We ran DFT-r2SCAN on neodymium oxysulfide (space group P-3m1) and found that its average Nd vibrational frequency ωav is 142 1/cm, its average O vibrational frequency ωav is 388 1/cm and its average S vibrational frequency ωav is 229 1/cm.

When LaNb(PO4)2(SO4) (space group Cc) is calculated with DFT-r2SCAN, the average La vibrational frequency ωav is 138 1/cm, the average Nb vibrational frequency ωav is 263 1/cm, the average P vibrational frequency ωav is 636 1/cm, the average S vibrational frequency ωav is 692 1/cm and the average O vibrational frequency ωav is 493 1/cm.

We ran DFT-r2SCAN on SrAgF5 (space group C2/c) and found that its average Ag vibrational frequency ωav is 204 1/cm, its average Sr vibrational frequency ωav is 137 1/cm and its average F vibrational frequency ωav is 242 1/cm.

When NaCeSe2 (space group R-3m) is calculated with r2SCAN+rVV10, the average Na vibrational frequency ωav is 139 1/cm, the average Ce vibrational frequency ωav is 112 1/cm and the average Se vibrational frequency ωav is 125 1/cm.

We ran DFT-r2SCAN on Ca4RhO6 (space group R-3c) and found that its average Ca vibrational frequency ωav is 215 1/cm, its average Rh vibrational frequency ωav is 263 1/cm and its average O vibrational frequency ωav is 382 1/cm.

When MgH4S2I2 (space group Cmm2) is calculated with r2SCAN+rVV10, the average Mg vibrational frequency ωav is 207 1/cm, the average H vibrational frequency ωav is 1203 1/cm, the average S vibrational frequency ωav is 185 1/cm and the average I vibrational frequency ωav is 69 1/cm.

When RuO(SO4) (space group C2/c) is calculated with DFT-r2SCAN, the average Ru vibrational frequency ωav is 254 1/cm, the average S vibrational frequency ωav is 675 1/cm and the average O vibrational frequency ωav is 516 1/cm.

When demicheleite-(I) (BiSI) (space group Pnma) is calculated with r2SCAN+rVV10, the average Bi vibrational frequency ωav is 74 1/cm, the average S vibrational frequency ωav is 233 1/cm and the average I vibrational frequency ωav is 73 1/cm.

When InGeNbO6 (space group P42nm) is calculated with DFT-r2SCAN, the average In vibrational frequency ωav is 175 1/cm, the average Ge vibrational frequency ωav is 266 1/cm, the average Nb vibrational frequency ωav is 250 1/cm and the average O vibrational frequency ωav is 463 1/cm.

We ran DFT-r2SCAN on BaSr3Ge2 (space group Pmc21) and found that its average Ba vibrational frequency ωav is 69 1/cm, its average Sr vibrational frequency ωav is 96 1/cm and its average Ge vibrational frequency ωav is 109 1/cm.

We ran DFT-r2SCAN on Ba4Ir3NbO12 (space group R-3m) and found that its mean phonon frequency is 313 1/cm, its first-moment Debye temperature is 601 K, its widest phononic band gap is 74 1/cm, its ZPVE is 58.2 meV per atom and its heat capacity per unit mass at constant volume and 298 K is 0.283 kJ/(kg K).

When AgRu(SO4)2 (space group C2/m) is calculated with DFT-r2SCAN, the average Ag vibrational frequency ωav is 71 1/cm, the average Ru vibrational frequency ωav is 239 1/cm, the average S vibrational frequency ωav is 666 1/cm and the average O vibrational frequency ωav is 510 1/cm.

When TiSn9O20 (space group C2/m) is calculated with DFT-r2SCAN, the average Ti vibrational frequency ωav is 288 1/cm, the average Sn vibrational frequency ωav is 213 1/cm and the average O vibrational frequency ωav is 467 1/cm.

We ran DFT-r2SCAN on YBCO (Ba2YCu3O7) and found that its mean phonon frequency is 269 1/cm, its first-moment Debye temperature is 517 K, its widest phononic band gap is 0 1/cm, its ZPVE is 50.1 meV per atom and its heat capacity per unit mass at constant volume and 298 K is 0.414 kJ/(kg K). Experimentally, it has a Debye temperature of 375 K (calorimetric).

We ran DFT-r2SCAN on AgScSeS (space group R3m) and found that its average Ag vibrational frequency ωav is 65 1/cm, its average Sc vibrational frequency ωav is 196 1/cm, its average Se vibrational frequency ωav is 143 1/cm and its average S vibrational frequency ωav is 242 1/cm.

When aluminum niobate (space group P2/c) is calculated with DFT-r2SCAN, the average Al vibrational frequency ωav is 390 1/cm, the average Nb vibrational frequency ωav is 252 1/cm and the average O vibrational frequency ωav is 485 1/cm.